formula, functional, remark, contact angle [°]
LaOBr(001) (matlockite structure) with a NiAl(110) overlayer, r²SCAN+rVV10, this method failed a lab check: a work of adhesion's change between two substrates, 153